[DFT (r2SCAN)] Ir-Zn compound Ir3Zn5 in I4/mmm, No. 139: colour CIELAB (L*) = 80, colour CIELAB (a*) = 0.00, colour CIELAB (b*) = 7, colour CIELAB (C*) = 7